Computed values

Bi3CdO5I (space group P-1) by r2SCAN+D4 → net moment 0.00 μB/formula unit
Cr5Rh intermetallic (space group P4/mmm) by PBEsol (remark: doubtful) → net moment 1.84 μB/formula unit
titanium tantalum nitride (Ti2TaN2) (space group Cmc21) by r²SCAN → net moment 0.00 μB/formula unit
manganese telluride (MnTe5) (space group P2/m) by r²SCAN → net moment 0.00 μB/formula unit
calcium zinc germanide (Ca2Zn15Ge2) (space group R-3m) by r²SCAN → net moment 0.00 μB/formula unit
KCdAs3O6 (space group R3) by r²SCAN → net moment 0.00 μB/formula unit
cesium iron selenide (CsFeSe2) (space group C2/m) by r2SCAN+rVV10 → net moment 0.00 μB/formula unit
Zr2BiTe (space group P-6m2) by r²SCAN → net moment 0.00 μB/formula unit
(POBr3)(P4O8) (space group P1) by r2SCAN+D4 → net moment 0.00 μB/formula unit
In7AlP8 (space group F-43m) by r2SCAN+rVV10 → net moment 0.00 μB/formula unit
silver cadmium chromium fluoride (AgCdCrF5) (space group Pmmm) by r2SCAN+U → net moment 0.00 μB/formula unit
SrRh2 (space group Fd-3m) by r²SCAN → net moment 0.47 μB/formula unit
Hf3GeO8 (space group I-42m) by PBE → net moment 0.00 μB/formula unit
Zr4C3Bi (space group P63/mmc) by r²SCAN → net moment 0.00 μB/formula unit
lanthanum vanadium oxide (La3V2O7) (space group I4/mmm) by AM05+SOC (remark: not the ground state) → net moment 3.07 μB/formula unit
magnesium zinc oxide (MgZnO2) (space group I41/amd) by HSE06 → net moment 0.00 μB/formula unit
Cr4C3N (space group P-6m2) by r²SCAN → net moment 0.00 μB/formula unit
CaCrRh2 intermetallic (space group P4/mmm) by WC (remark: another spin order may be lower) → net moment 2.18 μB/formula unit
yttrium aluminum chromium oxide (Y3Al3Cr2O12) (space group Ia-3d) by r²SCAN (remark: the magnetic order is undecided) → net moment 6.0 μB/formula unit
Fe2P-type Mn2P (space group P-62m) by r²SCAN (remark: the magnetic order is undecided) → net moment 4.12 μB/formula unit
Li2PbSiO4 (space group P3121) by r²SCAN → net moment 0.00 μB/formula unit
lithium tantalum oxide (Li2Ta4O11) (space group R-3c) by r2SCANh → net moment 0.00 μB/formula unit
half-Heusler TaRhSn by r²SCAN → net moment 0.00 μB/formula unit
TiNb3Cr8 (space group P3m1) by r²SCAN → net moment 0.14 μB/formula unit